DFT results

β-GaS (space group P6₃/mmc, no. 194), at 600 K; r2SCAN+rVV10; median heat-carrier speed in the most thermally conductive direction: 2.2 km s⁻¹; median relaxation time τ of the heat carriers in the direction of maximum thermal conductivity: 19 ps
Ta₂W₃Ti₂ (space group R3̄m, no. 166); DFT (LDA); E_form: -0.02 eV per atom
Ca₃(SeO₄)(TeO₃)₂ (space group P2₁, no. 4); DFT-r2SCAN; second-order elastic constant C46: -4.3 GPa
ZrTaN3 (space group Pnma); DFT-r2SCAN; E_form: -1.47 eV per atom
cubic Cu₃TaTe₄(100) covered by tetragonal PdSe(001); r2SCAN+rVV10; ideal work of separation: 0.983 J m⁻²; d_min (film–substrate): 2.42 angstrom; interfacial dipole shift: 1.30 eV
KAgCoCl₆ (space group C2, no. 5); r2SCAN+U+rVV10 shifted to the HSE06 gap; long-wavelength refractive index: 2.18; clamped-ion dielectric permittivity ε(∞): 4.74; index of refraction at 589 nm: 2.91; Δn (long-wavelength limit): 0.215; birefringence value (Δn) at λ = 589 nm: 0.922; direct absorption onset at α = 1 μm⁻¹: 1.56 eV
Zr₂Ni₂AlBi (space group I4̄2d, no. 122), at 300 K; DFT-r2SCAN; cutoff frequency for 50% of the phonon heat transport: 59 1/cm; cutoff frequency for 90% of the phonon heat transport: 121 1/cm
Cd₂GeSiAs₄ (space group I4̄, no. 82), V_As center; r2SCAN+rVV10 with HSE06 band edges; E(+1/−1) - E_VBM: 0.28 eV; E_CBM - E(+1/−1): 0.73 eV
Cs2WBr4F2 (space group I4/mmm); r2SCAN+U+rVV10 shifted to the HSE06 gap; long-wavelength refractive index: 1.83; clamped-ion dielectric permittivity ε(∞): 3.36; index of refraction at 589 nm: 1.89; Δn (long-wavelength limit): 0.124; birefringence value (Δn) at λ = 589 nm: 0.157; direct absorption onset at α = 1 μm⁻¹: 3.71 eV
SnGe₂O₆ (space group C2/c, no. 15), Gaᵢ center; r2SCAN, against HSE06's band edges; deepest defect transition level, from the nearer of the VBM and CBM: 1.74 eV
Sr₂Cu₃Ga₂ (space group C2/m, no. 12); DFT-r2SCAN; G: 18.5 GPa; modulus of elasticity: 50.1 GPa; Poisson's ratio ν: 0.35; ρ: 5.71 g cm⁻³; inverse volume compressibility: 55.3 GPa; universal anisotropic index: 5.1
SrPtGa (space group P6̄m2, no. 187), (112̄0) surface plane, 6.5 Å film; DFT-HSE06 (remark: doubtful); density of electronic states g(E) within roughly 0.2 eV on either side of the Fermi level: 0.370 states/eV per atom
Ti₃FeAl₃Ge₂ (space group P6̄2m, no. 189); DFT-r2SCAN; G: 76.6 GPa; modulus of elasticity: 191 GPa; Poisson's ratio ν: 0.25; ρ: 5.17 g cm⁻³; inverse volume compressibility: 125 GPa; universal anisotropic index: 0.22
TaFeNi₂ (space group I4/mmm, no. 139); PBEsol+SOC; density of electronic states g(E) within roughly 0.4 eV on either side of the Fermi level: 0.798 states/eV per atom; highest spin moment of any atom: 1.764 μB; maximum absolute local orbital moment: 0.077 μB
NbRuCoTi (space group F-43m); LAK (remark: not the ground state); density of electronic states g(E) within roughly 0.2 eV on either side of the Fermi level: 0.443 states/eV per atom; mean Fermi speed: 3.181 10⁵ m/s; electron spin polarization in an energy window around EF: 40.24 %; highest spin moment of any atom: 1.796 μB
Be26Si3P16 (space group C222); DFT-r2SCAN; ρ: 2.25 g cm⁻³; cohesive energy of the solid: 3.96 eV per atom